First-principles data

Crystal & Symmetry & System & Theory & Result \\
\hline
Sr4Hf3ZrO12 & P-1 & holes & HSE06 with spin–orbit coupling & Seebeck coefficient (1e+18 cm⁻³ doping, 600 K) 863 μV K⁻¹; Seebeck coefficient (1e+19 cm⁻³ doping, 600 K) 665 μV K⁻¹; Seebeck coefficient (1e+20 cm⁻³ doping, 600 K) 467 μV K⁻¹; Seebeck coefficient (1e+21 cm⁻³ doping, 600 K) 269 μV K⁻¹ \\
hydrogen chloride phase III & - & - & r2SCAN+rVV10 shifted to the HSE06 gap & long-wavelength limit of the optical refractive index n_∞ 1.59; optical permittivity ε_opt 2.53; n at 589 nm 1.61; Δn(λ → ∞) 0.143; birefringence Δn at 589 nm 0.151; Abbe value 54 \\
SrNiO3 (strontium nickelate) & Pm-3m & - & r2SCAN+DMFT at 600 K & magnetic-ion share of the DMFT DOS at the gap edge where that share is smaller (0 if gapless or if a wide band sets the gap) 0.00 % \\
Ba2LaFeO6 & Fm-3m & - & r2SCAN with spin–orbit coupling & magneto-crystalline anisotropy energy density K_MCA -0.037 MJ/m³; anisotropy energy E_ani -0.034 meV per magnetic atom \\
C14H9CuNO5 & P2_1 & - & r2SCAN+rVV10 & hull distance 222 meV/atom; cohesive energy per atom 5.38 eV/atom; ρ 1.97 g/cm³ \\
TiRuNi2 & P4/mmm & - & PBEsol & lowest q = 0 optical phonon frequency ν_opt (minus sign if imaginary) 186.9 cm⁻¹; phonon contribution to the basal-plane electrical resistivity at room temperature 28.54 micro-ohm cm; phonon-limited resistivity along the c axis at room temperature 17.74 micro-ohm cm; EPC constant λ 0.400; mean free path of electrons at room temperature 3.882 nm \\
VS2 contact to 1L-ZrSe3 & - & - & r2SCAN+rVV10 & W_ad (unrelaxed) 0.315 J/m2; interfacial spacing 3.296 angstrom; work function Φ of the contact 5.669 eV; shift of the vacuum level caused by the 2D overlayer -0.171 eV \\
Ba5Ga5Pb & P-6m2 & - & r2SCAN & wavelength of the reflectance dip 520 nm; reflectance at the dip minimum 48 % \\